Computed values

crystal, space group, theory, result
hexagonal Mg5Si3, P63/m, PBEsol, volume of the conventional unit cell 918.7 Å³; number of formula units Z 6
monoclinic AgSeO3, P21/m, HISS, unit cell volume 248.6 Å³; number of formula units Z 4
triclinic K2Na2Se3S3, P1, r2SCAN+rVV10, volume of the unit cell (10 atoms) 249.7 Å³
monoclinic Sr2InNbO6, P21/c, HSE06, conventional cell volume (20 atoms) 266.8 Å³
3C-SiC, -, GFN1-xTB (tight binding), unit cell volume (8 atoms) 90.16 Å³
monoclinic PtB5P7O26, P2, r2SCAN, cell volume V 442.3 Å³; number of formula units Z 1; volume per atom 11.34 Å³
monoclinic Zn3Ga2Se6, C2, r2SCAN+rVV10, volume of the unit cell 511.5 Å³; number of atoms in the cell 22
tetragonal CeFeCoGe2, I-4m2, PBE, unit cell volume (10 atoms) 167.1 Å³; volume per atom 16.71 Å³
In3Ga3Sb2As2P2, Cm, LDA, cell volume V (Z = 2) 622.7 Å³
cubic double perovskite ScPb2SbO6, -, r2SCAN, unit-cell volume 532.6 Å³; number of formula units Z 4
La4H7, P-43m, r2SCAN, cell volume V 181.4 Å³; number of formula units Z 1; volume per atom 16.49 Å³
orthorhombic Cd2PtO4, Pbam, PBEsol, cell volume V 170.2 Å³; number of formula units Z 2; volume per atom 12.16 Å³
monoclinic Mg5S3Se2, Cm, r2SCAN, cell volume V 481.2 Å³; number of formula units Z 2; volume per atom 24.06 Å³
rhombohedral Ti3Co4Cu, R-3m, PBEsol, conventional cell volume (hexagonal axes) 287.4 Å³; number of atoms in the cell 24
orthorhombic Mg3MnS4, Cmmm, r2SCAN, volume of the unit cell (16 atoms) 281.8 Å³
B2 CaPd, -, PET-MAD-S 1.6 (machine-learned potential), unit-cell volume (Z = 1) 42.90 Å³
β-ZrNI, -, r2SCAN+rVV10, volume of the conventional unit cell (hexagonal axes) 380.0 Å³; number of atoms in the cell 18; volume per atom 21.11 Å³
tetragonal CdZnO2, P-4m2, PBE, volume of the conventional unit cell (4 atoms) 56.79 Å³
δ-YH2, Fm-3m, vdW-DF-C09, volume of the unit cell 137.4 Å³; number of formula units Z 4
tetragonal YInCu, I4mm, LDA, unit cell volume (Z = 2) 117.2 Å³
trigonal AlGeTe3, P-31m, rev-vdW-DF2, unit-cell volume 307.1 Å³; number of atoms in the cell 10; volume per atom 30.71 Å³
hexagonal ZnSe, P6222, PBE+D3, unit-cell volume 126.4 Å³; number of atoms in the cell 6; volume per atom 21.06 Å³
Ca2La2Pd2CuAg, Cm, r2SCAN, cell volume 405.1 Å³; number of formula units Z 2
monoclinic CdZn5S4TeSe, Cm, Stillinger-Weber (force field), unit cell volume 543.4 Å³; number of formula units Z 2
hexagonal Mn3Ir, P63/mmc, PBEsol, cell volume V (Z = 2) 90.75 Å³
tetragonal Mg2Pb3As3, P4mm, MACE-MPA-0 (machine-learned potential), cell volume V (8 atoms) 200.0 Å³
rhombohedral HfTiZrS3Se3, R3, r2SCAN+D3(BJ), "unit cell volume (hexagonal axes, 27 atoms) 613.9 Å³; volume per atom 22.74 Å³"
tetragonal Ba2P, I41/amd, MACE-MPA-0 (machine-learned potential), conventional cell volume (Z = 4) 569.9 Å³
TlOBr, Pmmn, HSE06+D3(BJ), volume of the conventional unit cell (Z = 2) 132.5 Å³
orthorhombic Ag2RhF5, Cmcm, r2SCAN, volume of the conventional unit cell (32 atoms) 511.0 Å³
Li5Ir4F, P2/m, r2SCAN+rVV10, volume of the conventional unit cell (20 atoms) 248.6 Å³
CdCuCo4O8, F-43m, PBE, cell volume 571.3 Å³; number of atoms in the cell 56